formula; symmetry; system; method; remark; result
Li2HfO3; C2/c; Hf self-interstitial; r2SCAN with HSE06 band edges; further charges may be stable; "unpaired electrons (charge +4) 0.00; unpaired electrons (charge +2) 0.00; unpaired electrons (charge 0) 0.00; unpaired electrons (charge -1) 1; unpaired electrons (charge -2) 0.00"
Ti5Bi2; C2/m; -; r2SCAN; -; "elastic constant (C11) 178 GPa; elastic constant (C12) 76.0 GPa; elastic constant (C13) 57.5 GPa; elastic constant (C22) 154 GPa; elastic constant (C23) 85.9 GPa; elastic constant (C33) 182 GPa"
NaSr3PdO6; R-3c; -; r2SCAN; -; volume 13.9 Å³/atom
Mg18Al11; Cm; -; r2SCAN; -; "nearest neighbours (Al–Al) 2.68 Å; nearest neighbours (Mg–Al) 2.76 Å; nearest neighbours (Mg–Mg) 2.92 Å"
GdS2; P21/c; at 600 K; r2SCAN; -; "frequency below which heat is carried (50%) 50 cm-1; frequency below which heat is carried (90%) 134 cm-1"
BaFeSi4O10; P4/ncc; -; r2SCAN+U; -; magnetic moment 0.25 μB/atom
Ba2ScZn3Sn4; P-4m2; -; r2SCAN; -; resistivity times mean free path along worst axis 98.7 ×10⁻¹⁶ Ω m²
FeRh4Zn2Si; P4/mmm; -; r2SCAN; -; "electrons per atom (filled shells, Fe 3d) 6.4; band centre from the Fermi level (filled shells, Fe 3d) -3.92 eV; electrons per atom (filled shells, Rh 4d) 8.6; band centre from the Fermi level (filled shells, Rh 4d) -2.91 eV; electrons per atom (filled shells, Zn 3d) 10; band centre from the Fermi level (filled shells, Zn 3d) -7.38 eV"
SrCa3Au; Cm; -; r2SCAN; -; formation energy -0.37 eV/atom
C7H8N2O8; P-1; -; r2SCAN+rVV10 shifted to the HSE06 gap; -; "onset of direct absorption at 1 per μm 4.24 eV; theoretical onset above band gap 0.22 eV; onset of direct absorption at 10 per μm 4.46 eV; direct absorption at 589 nm 0.00 per μm; efficiency of an ideal solar cell 0.5 μm thick by direct absorption 0.0 %"
Mg4TaNbN6; Cm; at 7.5 GPa; r2SCAN; -; "lowest optical phonon at the zone centre (negative if imaginary) 135.6 cm⁻¹; mean electronic relative permittivity 5.870; long-wavelength refractive index (mean over directions) 2.423"
Pt7Ni2; P-31m; at 2.5 GPa; BEEF-vdW; -; "density of states within about 0.2 eV of the Fermi level 1.567 states/eV per atom; spin polarisation near the Fermi level -47.07 %; largest spin moment on one atom 0.928 μB"